Simulation summary

Compound; Symmetry; System; Method; Remark; Result
orthorhombic YOF; Pnma, orthorhombic; point defect V(F); r²SCAN with HSE06 band edges; further charges may be stable; ZPL position for hole capture by a center of charge 0 4.40 eV
tetragonal Sc2Ni2Au; P4/mbm, tetragonal; -; DFT-r2SCAN; -; "closest Ni–Ni contact distance 2.41 Å; first-neighbor distance r(Sc–Ni) 2.59 Å; first-neighbor distance r(Ni–Au) 2.74 Å"
orthorhombic SrZn(CN2)2; Cmcm, orthorhombic; -; DFT-r2SCAN; has imaginary modes; "most negative phonon frequency -43 1/cm; frequency of the highest phonon mode 2247 1/cm; maximum longitudinal phonon frequency at the Gamma point 2247 1/cm"
orthorhombic TbNiAl4; Cmcm, orthorhombic; -; DFT-r2SCAN; -; electronic DOS at the Fermi energy 0.33 per eV per atom
Ar(110) [Fm-3m]/BaSb2O6(10-12) [P-31m], fit 2; -; -; r²SCAN+rVV10 with HSE06 band edges; -; "valence-band offset (film minus the substrate) -2.36 eV; conduction-band offset (film minus the substrate) 3.18 eV"
pilsenite (Bi4Te3); -; -; r²SCAN+rVV10; -; ΔE_f -0.20 eV atom⁻¹
LiLaP4O12; C2/c; -; r²SCAN shifted to the HSE06 gap; -; "absorption threshold for vertical transitions at α = 1 μm⁻¹ 8.14 eV; computed offset of the absorption onset above the band gap 0.01 eV; absorption threshold for vertical transitions at α = 10 μm⁻¹ 8.25 eV; 589 nm absorption coefficient due to k-conserving transitions 0.00 per μm; ideal solar conversion efficiency of a 0.5 micron thick PV cell without phonon-assisted absorption 0.0 %"
film of CuTe(001) [Pmmn] on InSe(0001) [P-6m2]; -; -; r²SCAN+rVV10; -; "minimum interfacial distance 3.68 Å; interface dipole -0.15 eV"
In0.933Bi0.067N; P63mc, hexagonal; random solid solution; DFT-HSE06; -; computed E_gap with SO coupling 0.66 eV
Tl3NdDy2Te6; C2/m; -; r²SCAN+rVV10 shifted to the HSE06 gap; -; "b-axis refractive index at 589 nm 3.54; n (E ∥ a, λ = 589 nm) 3.54; index of refraction at 589 nm for light polarized perpendicular to the ab-plane 3.58"
KVCl6; C2/c; -; DFT-r2SCAN; -; ΔE_f -1.47 eV atom⁻¹
monoclinic LiCdBS3; Cc, monoclinic; -; DFT-r2SCAN; -; electronic part of the relative permittivity at the r²SCAN level 5.16